Simulation summary

formula  symmetry  case  theory  remark  result  observed
Zr6Fe2Ga  Immm, no. 71  -  r2SCAN meta-GGA  -  energy above hull 146 meV/atom; cohesive energy 5.24 eV/atom; states at Fermi level 0.88 per eV per atom; unenhanced Sommerfeld coefficient 18.72 mJ/(mol K²); density 6.75 g/cm³  -
RuSn  Cmmm  -  PBEsol+DMFT  -  electronic heat capacity coefficient γ 11.618 mJ/(mol K²)  -
VPd9Ag2  P4/mmm, no. 123  -  r2SCAN meta-GGA  -  energy above hull 26 meV/atom; cohesive energy 4.07 eV/atom; states at Fermi level 1.07 per eV per atom; unenhanced Sommerfeld coefficient 30.4 mJ/(mol K²); density 11.19 g/cm³  -
YScF6  Fm-3m, no. 225  -  r2SCAN meta-GGA  -  isochoric heat capacity (50 K) 47.2 J/(mol K); isochoric heat capacity (100 K) 97.6 J/(mol K); isochoric heat capacity (200 K) 148.8 J/(mol K); isochoric heat capacity (298 K) 171.2 J/(mol K); isochoric heat capacity (600 K) 191.2 J/(mol K); isochoric heat capacity (1000 K) 196.8 J/(mol K)  -
Sc5Mg2Rh2In  P4/mbm, no. 127  -  r2SCAN meta-GGA  -  energy above hull 73 meV/atom; cohesive energy 4.20 eV/atom; states at Fermi level 0.75 per eV per atom; unenhanced Sommerfeld coefficient 17.8 mJ/(mol K²); density 4.49 g/cm³  -
Sc3Fe3GaGe2  P-62m, no. 189  double counting: fixed, bands: pbesol, kelvin: 600  PBEsol+DMFT at 600 K with a fixed double counting  -  magnetic ions' share of the states at the poorer edge of the gap by DMFT, taken as 0 if there is no gap or a wide band sets it 0.00 %; electronic heat capacity coefficient by DMFT 106.2 mJ/(mol K²)  -
downeyite (selenious anhydride) (SeO2)  -  -  r2SCAN+rVV10  -  vibrational entropy (50 K) 7.5 J/(mol K); vibrational entropy (100 K) 21.0 J/(mol K); vibrational entropy (200 K) 46.2 J/(mol K); vibrational entropy (298 K) 66.9 J/(mol K); vibrational entropy (600 K) 111.0 J/(mol K); vibrational entropy (1000 K) 147.0 J/(mol K)  standard entropy 67 J/(mol K) (298 K)
SrSc2HfO6  P-3m1, no. 164  -  PET-OMAD-S (machine-learned potential)  -  lowest optical phonon at the zone centre (negative if imaginary) 61.65 cm⁻¹; mean linear thermal expansion coefficient at 300 K 7.004 10⁻⁶/K; mean Grüneisen parameter at 300 K 1.248; heat capacity at constant pressure at 300 K 199.8 J/(mol K); entropy at 298.15 K 214.8 J/(mol K)  -
Pt5Ni (10-10)  P-62m, no. 189  8.1 Å thick  PBEsol+DMFT  -  electronic heat capacity coefficient γ 34.650 mJ/(mol K²)  -
Zr4NbN4  I4/m, no. 87  -  r2SCAN meta-GGA  -  energy above hull 56 meV/atom; cohesive energy 7.05 eV/atom; states at Fermi level 0.33 per eV per atom; unenhanced Sommerfeld coefficient 7.02 mJ/(mol K²); density 7.29 g/cm³  -
VWGeSi3 (110)  P4mm, no. 99  4.5 Å thick  PBEsol+DMFT  -  electronic heat capacity coefficient γ 14.922 mJ/(mol K²)  -
WP  P-6m2  -  DFT (PBEsol)  -  mean linear thermal expansion coefficient at 300 K 5.042 10⁻⁶/K; mean Grüneisen parameter at 300 K 1.534; heat capacity at constant pressure at 300 K 43.44 J/(mol K); entropy at 298.15 K 48.00 J/(mol K)  -
Cr2Pt3  I4/mmm, no. 139  -  PBEsol+DMFT  -  electronic heat capacity coefficient γ 24.085 mJ/(mol K²)  -
amorphous magnesium-copper-silver (70 at.% Mg, 24 at.% Cu and 6 at.% Ag)  -  -  r2SCAN meta-GGA  a learned potential made the glass  states at Fermi level 0.27 per eV per atom; bare Sommerfeld coefficient 0.77 ×10⁻⁴ k_B/K per atom  -
CdI2-type hafnium(IV) sulfide (HfS2)  -  -  r2SCAN+rVV10  -  vibrational entropy (50 K) 10.8 J/(mol K); vibrational entropy (100 K) 28.8 J/(mol K); vibrational entropy (200 K) 63.0 J/(mol K); vibrational entropy (298 K) 88.5 J/(mol K); vibrational entropy (600 K) 138.0 J/(mol K); vibrational entropy (1000 K) 175.8 J/(mol K)  -
CoCu5Al (100)  I4mm, no. 107  5.2 Å thick  PBEsol+DMFT  -  electronic heat capacity coefficient γ 41.139 mJ/(mol K²)  -
CrB-type yttrium monosilicide (YSi)  Cmcm, no. 63  temperature: 300  self-consistent phonons (a learned potential corrected by r2SCAN, on DFT's structure as the potential relaxed it when warm)  -  vibrational entropy at 300 K by SCPH in a potential corrected to r2SCAN 56.0 J/(mol K); temperature from which it is stable by SCPH in a potential corrected to r2SCAN 0.0 K; anharmonicity σ, without zero-point motion, at 300 K by SCPH in a potential corrected to r2SCAN 0.15  -
CrPSe3S  C2/m, no. 12  -  r2SCAN+rVV10  -  vibrational entropy (50 K) 21.0 J/(mol K); vibrational entropy (100 K) 60.6 J/(mol K); vibrational entropy (200 K) 130.8 J/(mol K); vibrational entropy (298 K) 181.2 J/(mol K); vibrational entropy (600 K) 279.6 J/(mol K); vibrational entropy (1000 K) 355.2 J/(mol K)  -
In4BiP3  P-43m, no. 215  -  r2SCAN meta-GGA  -  mean linear thermal expansion coefficient at 300 K 5.435 10⁻⁶/K; mean Grüneisen parameter at 300 K 0.689; heat capacity at constant pressure at 300 K 186.32 J/(mol K); entropy at 298.15 K 291.76 J/(mol K)  -
Y4Rh3  I-43d, no. 220  -  r2SCAN meta-GGA  -  energy above hull 49 meV/atom; cohesive energy 5.43 eV/atom; states at Fermi level 0.59 per eV per atom; unenhanced Sommerfeld coefficient 9.73 mJ/(mol K²); density 7.01 g/cm³  -
Fe6In2SnPb3  Imm2, no. 44  P = 9 GPa  PBEsol+DMFT  not the ground state  electronic heat capacity coefficient γ 424.0 mJ/(mol K²)  -
K2SnBi  Pbcm, no. 57  -  r2SCAN+rVV10  -  energy above hull 0.0 meV/atom; cohesive energy 2.42 eV/atom; states at Fermi level 0.17 per eV per atom; unenhanced Sommerfeld coefficient 1.64 mJ/(mol K²); density 4.63 g/cm³; formation energy with spin-orbit coupling -0.455 eV/atom  -
CrHf3N5  Cmcm, no. 63  -  a learned potential, harmonic, at constant volume, without any electrons' part, on a structure that the potential relaxed and DFT didn't  -  harmonic heat capacity at 298 K by a learned potential 165.6 J/(mol K)  -
Ba2Au4ZnSn3  P-4m2, no. 115  -  r2SCAN meta-GGA  -  energy above hull 9 meV/atom; cohesive energy 3.52 eV/atom; states at Fermi level 0.41 per eV per atom; unenhanced Sommerfeld coefficient 9.6 mJ/(mol K²); density 9.70 g/cm³; formation energy with spin-orbit coupling -0.629 eV/atom  -
antifluorite Na2S  Fm-3m  -  r2SCAN meta-GGA  -  vibrational entropy (50 K) 6.3 J/(mol K); vibrational entropy (100 K) 27.3 J/(mol K); vibrational entropy (200 K) 66.6 J/(mol K); vibrational entropy (298 K) 93.6 J/(mol K); vibrational entropy (600 K) 144.3 J/(mol K); vibrational entropy (1000 K) 182.1 J/(mol K)  standard entropy 23.5 cal/(mol K) (298 K)
Co6NiGe2Si2  P3m1, no. 156  -  PBEsol+DMFT  -  electronic heat capacity coefficient γ 57.72 mJ/(mol K²)  -
CaMgGe2O6  C2/c, no. 15  -  r2SCAN meta-GGA  -  vibrational entropy (50 K) 9 J/(mol K); vibrational entropy (100 K) 39 J/(mol K); vibrational entropy (200 K) 113 J/(mol K); vibrational entropy (298 K) 178 J/(mol K); vibrational entropy (600 K) 324 J/(mol K); vibrational entropy (1000 K) 444 J/(mol K)  -
La2IrAgZn4  Amm2  -  r2SCAN meta-GGA  -  energy above hull 44 meV/atom; cohesive energy 3.39 eV/atom; states at Fermi level 0.49 per eV per atom; unenhanced Sommerfeld coefficient 9.28 mJ/(mol K²); density 8.69 g/cm³; formation energy with spin-orbit coupling -0.419 eV/atom  -
ScMg3  P6_3/mmc, no. 194  -  r2SCAN meta-GGA  -  energy above hull 0.0 meV/atom; cohesive energy 2.32 eV/atom; states at Fermi level 0.95 per eV per atom; unenhanced Sommerfeld coefficient 9.00 mJ/(mol K²); density 2.15 g/cm³  -
Pd8Sn  I4/mmm  -  PBEsol+DMFT  -  electronic heat capacity coefficient γ 19.215 mJ/(mol K²)  -
CoSn4  P4/nbm  +1% biaxial strain in the (001) plane, other dimensions held  PBEsol+DMFT  -  electronic heat capacity coefficient γ 5.625 mJ/(mol K²)  -
cesium beryllium borate fluoride (CsBe2(BO3)F2)  R32, no. 155  -  r2SCAN meta-GGA  -  vibrational entropy (50 K) 24.3 J/(mol K); vibrational entropy (100 K) 57.6 J/(mol K); vibrational entropy (200 K) 116.1 J/(mol K); vibrational entropy (298 K) 165.6 J/(mol K); vibrational entropy (600 K) 282.6 J/(mol K); vibrational entropy (1000 K) 385.2 J/(mol K)  -